Simulation summary

compound, method, remark, result
P-3m1 Ge2As2Te5(0001) on Pca21 HfO2(100), r2SCAN+rVV10 with HSE06 band edges, -, valence offset (film less substrate) 3.47 eV; conduction offset (film less substrate) -2.12 eV
hexagonal cadmium selenide (10-10) on a trigonal GST (0001) substrate, r2SCAN+rVV10 with HSE06 band edges, -, valence offset (film less substrate) -0.90 eV; conduction offset (film less substrate) 0.23 eV
cubic titanium nickel tin (110) on a silicon carbide (110) (F-43m) substrate, r2SCAN+rVV10 with HSE06 band edges, -, valence offset (film less substrate) 0.927 eV; conduction offset (film less substrate) -0.702 eV
Fm-3m Li3Sb(110) on P213 OsSi(110), r2SCAN+rVV10 with HSE06 band edges, -, valence offset (film less substrate) -0.601 eV; conduction offset (film less substrate) -0.367 eV
orthorhombic barium hydride (001) on a tetragonal silver indium sulfide (101) substrate, r2SCAN+rVV10 with HSE06 band edges, -, valence offset (film less substrate) -0.33 eV; conduction offset (film less substrate) 2.10 eV
tetragonal thallium indium diselenide (100) on a rhombohedral KNdTe2 (0001) substrate, r2SCAN+rVV10 with HSE06 band edges, 4f levels left out, valence offset (film less substrate) -1.45 eV; conduction offset (film less substrate) -2.09 eV
hexagonal Al5C3N (0001) on a cubic lead selenide (111) substrate, r2SCAN+rVV10 with HSE06 band edges, -, valence offset (film less substrate) -0.886 eV
orthorhombic TcP3 (100) on a cuprite cuprous oxide (111) substrate, r2SCAN+rVV10 with HSE06 band edges, -, valence offset (film less substrate) 0.298 eV; conduction offset (film less substrate) -0.704 eV
perovskite gadolinium scandate (100) on a tetragonal BST50 (100) [perovskite (110)] substrate, r2SCAN+rVV10 with HSE06 band edges, 4f levels left out, valence offset (film less substrate) -0.180 eV; conduction offset (film less substrate) 2.80 eV
"tetragonal CdZnTe2 (100) [zincblende (110)] on a tetragonal HgCdTe2 (112) [zincblende (110)] substrate, lattice match 4", r2SCAN+rVV10 with dielectric-dependent hybrid r2SCAN band edges, not checked against measurements, valence offset (film less substrate) -0.22 eV; conduction offset (film less substrate) 1.09 eV
monoclinic AlGa3N4 (010) [wurtzite (11-20)] on a cubic zinc sulfide (100) substrate, r2SCAN+rVV10 with HSE06 band edges, -, valence offset (film less substrate) 0.13 eV; conduction offset (film less substrate) 0.46 eV
cubic calcium telluride (100) on a cubic ScNiSb (110) substrate, r2SCAN+rVV10 with HSE06 band edges, -, valence offset (film less substrate) -1.35 eV; conduction offset (film less substrate) 0.32 eV
hexagonal molybdenum disulfide (0001) on a rhombohedral SrNiF6 (11-20) substrate, r2SCAN+rVV10 with HSE06 band edges, -, valence offset (film less substrate) 3.07 eV; conduction offset (film less substrate) 0.68 eV
"orthorhombic La2TiO5 (100) on a tetragonal copper indium sulfide (110) substrate, lattice match 2", r2SCAN+rVV10 with HSE06 band edges, -, valence offset (film less substrate) -2.18 eV; conduction offset (film less substrate) 1.73 eV
orthorhombic BaB2Se6 (001) on a tetragonal copper indium sulfide (110) substrate, r2SCAN+rVV10 with HSE06 band edges, -, valence offset (film less substrate) -0.741 eV; conduction offset (film less substrate) 0.661 eV
rhombohedral barium hexafluorostannate (10-10) on an orthorhombic Rb2PtS2 (001) substrate, r2SCAN+rVV10 with HSE06 band edges, -, valence offset (film less substrate) -7.08 eV; conduction offset (film less substrate) -1.74 eV
I4/mmm Sr4P2O(001) on I4/mmm Rb2CaH4(001), r2SCAN+rVV10 with HSE06 band edges, -, valence offset (film less substrate) 1.93 eV; conduction offset (film less substrate) -0.590 eV
orthorhombic SrGd2O4 (001) on a cubic carbon (110) substrate, r2SCAN+rVV10 with HSE06 band edges, 4f levels left out, valence offset (film less substrate) -0.62 eV; conduction offset (film less substrate) -0.84 eV
cubic barium zirconate (100) on a hexagonal tungsten diselenide (0001) substrate, r2SCAN+rVV10 with HSE06 band edges, -, valence offset (film less substrate) -1.14 eV; conduction offset (film less substrate) 2.12 eV
I4/mmm SrO2(001) on P63mc ZnO(10-10), r2SCAN+rVV10 with HSE06 band edges, -, valence offset (film less substrate) 0.212 eV; conduction offset (film less substrate) 2.39 eV
"cubic calcium oxide (100) on a rhombohedral RbTmO2 (10-11) substrate, lattice match 2", r2SCAN+rVV10 with HSE06 band edges, 4f levels left out, valence offset (film less substrate) 1.25 eV; conduction offset (film less substrate) 1.44 eV
tetragonal lanthanum oxyfluoride (100) on a cubic beryllium sulfide (110) substrate, r2SCAN+rVV10 with HSE06 band edges, -, valence offset (film less substrate) -0.811 eV; conduction offset (film less substrate) 1.50 eV
orthorhombic calcium manganite (010) on a cubic praseodymium nitride (100) substrate, r2SCAN+rVV10 with HSE06 band edges, 4f levels left out, valence offset (film less substrate) -1.61 eV; conduction offset (film less substrate) -0.11 eV
"tetragonal magnesium silicon arsenide (001) on a tetragonal AlInP2 (001) [zincblende (100)] substrate, lattice match 3", r2SCAN+rVV10, not checked against measurements, valence offset (film less substrate) 0.35 eV; conduction offset (film less substrate) 0.00 eV
NaCl-type sodium hydride (100) on a rhombohedral lithium niobate (11-20) substrate, r2SCAN+rVV10 with HSE06 band edges, -, valence offset (film less substrate) 2.13 eV; conduction offset (film less substrate) 1.99 eV
"P-4m2 AlGaAs2(112) [zincblende (110)] on P-4m2 AlInP2(100) [zincblende (110)], fit 4", r2SCAN+rVV10, not checked against measurements, valence offset (film less substrate) 0.36 eV; conduction offset (film less substrate) -0.07 eV
orthorhombic strontium pyrotantalate (010) on a monoclinic Sb2AsS2 (20-1) substrate, r2SCAN+rVV10 with HSE06 band edges, -, valence offset (film less substrate) -2.57 eV; conduction offset (film less substrate) 1.18 eV
Fm-3m K2Se(110) on I-42d CuGaSe2(110), r2SCAN+rVV10 with HSE06 band edges, -, valence offset (film less substrate) -1.01 eV; conduction offset (film less substrate) 0.589 eV
"I-42d ZnSnAs2(100) on F-43m GaSb(100), fit 2", r2SCAN+rVV10 with HSE06 band edges, not checked against measurements, valence offset (film less substrate) -0.33 eV; conduction offset (film less substrate) -0.30 eV
"rhombohedral molybdenum disulfide (0001) on an orthorhombic BaAu2P4 (111) substrate, lattice match 2", r2SCAN+rVV10 with HSE06 band edges, -, valence offset (film less substrate) -0.712 eV; conduction offset (film less substrate) -0.0680 eV
wurtzite-stannite copper zinc silicon sulfide (010) on a β-PbF2 (111) substrate, r2SCAN+rVV10 with HSE06 band edges, -, valence offset (film less substrate) 1.84 eV; conduction offset (film less substrate) -0.891 eV
hexagonal indium nitride (10-10) on a rhombohedral indium fluoride (01-12) substrate, r2SCAN+rVV10 with HSE06 band edges, -, valence offset (film less substrate) 4.35 eV; conduction offset (film less substrate) -1.40 eV